Simulation summary

C4CoY3 (P-1, #2) by DFT (r2SCAN) -> states at the Fermi level 0.25 per eV per atom
TaW5 (Cmmm) by DFT (r2SCAN) -> states at the Fermi level 0.34 per eV per atom
AgSc8 (I4/mmm, #139) by DFT (r2SCAN) -> states at the Fermi level 1.03 per eV per atom
Ag3AlY6 (P21/m, #11) by DFT (r2SCAN) -> states at the Fermi level 0.72 per eV per atom
BaCu3 (Pmmn) by DFT (r2SCAN) -> states at the Fermi level 0.40 per eV per atom
CuRbSeTe2Ti (P21/m, #11) by r2SCAN+rVV10 -> states at the Fermi level 0.14 per eV per atom
Pd6SSnTe (I4mm, #107) by DFT (r2SCAN) -> states at the Fermi level 0.51 per eV per atom
ScTe3 (P21/m) by r2SCAN+rVV10 -> states at the Fermi level 0.29 per eV per atom
Br2CoTh2 (C2/m, #12) by r2SCAN+rVV10 -> states at the Fermi level 0.48 per eV per atom
GaSc2Zn3 (Pmm2, #25) by DFT (r2SCAN) -> states at the Fermi level 0.51 per eV per atom
CuGaRhZn (F-43m, #216) by DFT (r2SCAN) -> states at the Fermi level 0.39 per eV per atom
Mg2Pt9Y (R-3m, #166) by DFT (r2SCAN) -> states at the Fermi level 0.68 per eV per atom
Au3Sc2Zn5 (Cmc21, #36) by DFT (r2SCAN) -> states at the Fermi level 0.38 per eV per atom
MgScSn2 (I4/mmm, #139) by DFT (r2SCAN) -> states at the Fermi level 0.57 per eV per atom
Fe2Sn (Pnma, #62) by DFT (r2SCAN) -> states at the Fermi level 0.75 per eV per atom
Mg2ZnRuO6 (R3) by DFT (r2SCAN) -> states at the Fermi level 0.30 per eV per atom
Y3ScSb4 (Cmmm) by r2SCAN+rVV10 -> states at the Fermi level 0.13 per eV per atom
Co2Sc6Si (Immm, #71) by DFT (r2SCAN) -> states at the Fermi level 0.45 per eV per atom
Ag2Ca8Pt (C2/m, #12) by DFT (r2SCAN) -> states at the Fermi level 0.84 per eV per atom
Sn3Se (Pmm2) by r2SCAN+rVV10 -> states at the Fermi level 0.35 per eV per atom
C4KO12Sr3 (R32, #155) by DFT (r2SCAN) -> states at the Fermi level 0.62 per eV per atom
CuNNiSr2 (P4/mmm, #123) by DFT (r2SCAN) -> states at the Fermi level 0.47 per eV per atom
neodymium diselenide (P4/nmm, #129) by DFT (r2SCAN) -> states at the Fermi level 0.15 per eV per atom
ScZrFeCu (F-43m) by DFT (r2SCAN) -> states at the Fermi level 0.88 per eV per atom